First-principles data

NaVSi2O6 (C2/c) was studied in r²SCAN+D4 (remark: in its own antiferromagnetic order), where its net moment per formula unit equals 0.00 μB.

Within r²SCAN+U, SrMnF4 (Cmc21, no. 36) is found to have a net moment per formula unit of 0.00 μB.

FeCo3PtNi3 (P4mm, no. 99) was studied in PBE (remark: another spin order may be lower), where its total magnetic moment equals 10.18 μB/formula unit.

HfZrVSe6 (P3m1, no. 156) was studied in PBE+D3(BJ) (remark: another spin order may be lower), where its net magnetic moment per f.u. equals 1.09 Bohr magnetons.

Within r²SCAN+rVV10, HoInS2 (R-3m, no. 166) (remark: 4f moments left out) is found to have a magnetic moment per formula unit of 0.00 μB.

Ba2CdO2S (R3m, no. 160) was studied in r2SCAN, where its net moment equals 0.00 μB/formula unit.

Ta12Nb3In3N7 (P-31m, no. 162) was studied in r2SCAN, where its magnetic moment equals 0.00 μB/formula unit.

Within PBEsol, Hf2VN3 (I4/mmm, no. 139) (remark: another spin order may be lower) is found to have a magnetic moment of 0.88 μB per formula unit.

HgVO3 (P-1, no. 2) was studied in r²SCAN+rVV10, where its magnetic moment equals 0.00 μB/formula unit.

Within r2SCAN, HfTa2C3 (Immm, no. 71) is found to have a net moment of 0.00 μB/formula unit.

MgWC2 (R-3m, no. 166) was studied in r2SCAN, where its magnetic moment equals 0.00 μB/formula unit.

Cs2NaFeF6 (Fm-3m, no. 225) was studied in LDA+U (remark: other calculations of this phase find no net moment), where its total magnetic moment equals 5.0 μB per formula unit.

Within r²SCAN+rVV10, AuSb2Te4 (R3m, no. 160) is found to have a magnetic moment of 0.00 μB per formula unit.

NaNiVO4 (Cmcm) was studied in rev-vdW-DF2 (remark: another spin order may be lower), where its total spin moment equals 1.99 μB/formula unit.

Na5Fe3O8 (P2/m, no. 10) was studied in r²SCAN+U (remark: the magnetic order is undecided), where its magnetic moment equals 0.00 μB per formula unit.

Mn(BF4)F (P4/n, no. 85) was studied in r²SCAN+U+rVV10, where its total magnetic moment per formula unit equals 0.00 μB.